DFT results

[DFT (r2SCAN)] Al5Ga4 (Cmmm), (100) surface, Ga2Al-terminated, with 3 Al beneath: Al surface-atom displacement along the outward normal, referenced to the slab center = -0.02 angstrom, Ga surface-atom displacement along the outward normal, referenced to the slab center = -0.12 angstrom
[DFT (r2SCAN)] Sc2GeS4 (Pnma), (001) surface, S-terminated, with Ge beneath: S surface-atom displacement along the outward normal, referenced to the slab center = 0.01 angstrom
[DFT (r2SCAN)] B2 PtZr, (100) surface, terminated by half a plane of Pt, with Zr beneath: Pt surface-atom displacement along the outward normal, referenced to the slab center = -0.22 angstrom
[DFT (r2SCAN)] NiLaGe2 (Cmcm), (001) surface, NiLaGe2-terminated, with NiLaGe2 beneath: La surface-atom displacement along the outward normal, referenced to the slab center = -0.02 angstrom, Ni surface-atom displacement along the outward normal, referenced to the slab center = -0.13 angstrom
[DFT (r2SCAN)] Ga12NiLa2 (P4/nbm), (102) surface, Ga-terminated, with 2 Ga, Ga, 2 Ga, Ga, La2Ni and 2 Ga beneath: Ga surface-atom displacement along the outward normal, referenced to the slab center = -1.48 angstrom
[DFT (r2SCAN)] Li2In (Cmcm), (001) surface, ending in Li2In over Li2In: In surface-atom displacement along the outward normal, referenced to the slab center = -0.05 angstrom
[DFT (r2SCAN)] SrLaZn2Si2 (P-3m1), (0001) surface, ending in half a plane of Sr over ZnSi: Sr surface-atom displacement along the outward normal, referenced to the slab center = -0.29 angstrom
[r²SCAN+rVV10] tsumoite (BiTe), (0001) surface, Te-terminated, with Bi, Te, Bi, Te and Bi beneath: Te surface-atom displacement along the outward normal, referenced to the slab center = 0.00 angstrom